First-principles data

Within DFT-r2SCAN, a (130)-oriented CuErSrS3 surface (Cmcm) (outermost layer Cu, subsurface SrS) is found to have a Δz of surface Cu (positive away from the slab center) of -0.45 Å.